First-principles data

Ba2PtH6 in Cmce; r2SCAN; electron density of states mass 1.1 m_e; effective density of conduction states at 300 K 2.9e+19 per cm³; distance to the next conduction band 0.00 eV; hole mass 0.57 m_e; hole density of states mass 8.8 m_e; effective density of valence states at 300 K 6.6e+20 per cm³
CdS in R3m; r2SCAN+rVV10; electron density of states mass 0.16 m_e; effective density of conduction states at 300 K 1.6e+18 per cm³; distance to the next conduction band 0.80 eV; hole mass 1.2 m_e; hole density of states mass 2.1 m_e; effective density of valence states at 300 K 7.4e+19 per cm³; vs experiment: CdS (P63mc): hole mass 0.8 m_e (density-of-states)
SrMg30TiO32 in P4/mmm; r2SCAN+U; electron density of states mass 0.26 m_e; effective density of conduction states at 300 K 3.4e+18 per cm³; distance to the next conduction band of its spin 0.57 eV; distance to the conduction bottom of the other spin 0.04 eV; hole density of states mass 20 m_e; effective density of valence states at 300 K 2.3e+21 per cm³
C16H15BrN2O in P-1; r2SCAN+rVV10; electron density of states mass 7.5 m_e; effective density of conduction states at 300 K 5.1e+20 per cm³; distance to the next conduction band 0.01 eV; hole mass 6.2 m_e; hole density of states mass 7.3 m_e; effective density of valence states at 300 K 4.9e+20 per cm³
K3SnIrCl8 in Pmn2_1; r2SCAN+rVV10; electron density of states mass 2.3 m_e; effective density of conduction states at 300 K 8.8e+19 per cm³; distance to the next conduction band 0.08 eV; hole mass 45 m_e; hole density of states mass 20 m_e; effective density of valence states at 300 K 2.2e+21 per cm³
TlEr2Cu3S5 in Cmcm; r2SCAN; electron density of states mass 1.4 m_e; effective density of conduction states at 300 K 4e+19 per cm³; distance to the next conduction band 0.00 eV; hole mass 1.7 m_e; hole density of states mass 2.5 m_e; effective density of valence states at 300 K 9.9e+19 per cm³
MgMoO4 in Cmcm; r2SCAN; electron density of states mass 12 m_e; effective density of conduction states at 300 K 1e+21 per cm³; distance to the next conduction band 0.00 eV; hole mass 1.5 m_e; hole density of states mass 1.7 m_e; effective density of valence states at 300 K 5.7e+19 per cm³
Hf2ON2 in P1; r2SCAN; electron density of states mass 0.69 m_e; effective density of conduction states at 300 K 1.4e+19 per cm³; distance to the next conduction band 0.60 eV; hole mass 1.8 m_e; hole density of states mass 3.0 m_e; effective density of valence states at 300 K 1.3e+20 per cm³
Ca3BiP in Pmmn; r2SCAN+rVV10; electron density of states mass 0.52 m_e; effective density of conduction states at 300 K 9.4e+18 per cm³; distance to the next conduction band 0.61 eV; hole mass 0.85 m_e; hole density of states mass 1.8 m_e; effective density of valence states at 300 K 5.9e+19 per cm³
Li2CaNiH8 in P-3m1; r2SCAN; electron density of states mass 0.97 m_e; effective density of conduction states at 300 K 2.4e+19 per cm³; distance to the next conduction band 2.17 eV; hole mass 0.52 m_e; hole density of states mass 0.56 m_e; effective density of valence states at 300 K 1.1e+19 per cm³
LiPdF5 in C2/c; r2SCAN; electron density of states mass 4.8 m_e; effective density of conduction states at 300 K 2.7e+20 per cm³; distance to the next conduction band 1.75 eV; hole mass 7.1 m_e; hole density of states mass 6.9 m_e; effective density of valence states at 300 K 4.6e+20 per cm³
PaI4F in I4/m; r2SCAN+rVV10; electron density of states mass 26 m_e; effective density of conduction states at 300 K 3.4e+21 per cm³; distance to the next conduction band 0.11 eV; hole mass 3.2 m_e; hole density of states mass 6.8 m_e; effective density of valence states at 300 K 4.5e+20 per cm³
MnZrF6 in R-3; r2SCAN+U; electron density of states mass 35 m_e; effective density of conduction states at 300 K 5.2e+21 per cm³; distance to the next conduction band of its spin 0.00 eV; hole mass 24 m_e; hole density of states mass 23 m_e; effective density of valence states at 300 K 2.7e+21 per cm³
RbInPaCl6 in P-31c; r2SCAN+rVV10; electron density of states mass 13 m_e; effective density of conduction states at 300 K 1.2e+21 per cm³; distance to the next conduction band of its spin 0.00 eV; distance to the conduction bottom of the other spin 0.30 eV; hole density of states mass 21 m_e; effective density of valence states at 300 K 2.4e+21 per cm³
TlIn2NpO8 in Cmmm; r2SCAN; electron density of states mass 28 m_e; effective density of conduction states at 300 K 3.8e+21 per cm³; distance to the next conduction band 0.43 eV; hole mass 1.5 m_e; hole density of states mass 1.5 m_e; effective density of valence states at 300 K 4.7e+19 per cm³
C18H13Br2Cl in C2; r2SCAN+rVV10; electron density of states mass 6.5 m_e; effective density of conduction states at 300 K 4.1e+20 per cm³; distance to the next conduction band 0.00 eV; hole mass 4.3 m_e; hole density of states mass 5.1 m_e; effective density of valence states at 300 K 2.9e+20 per cm³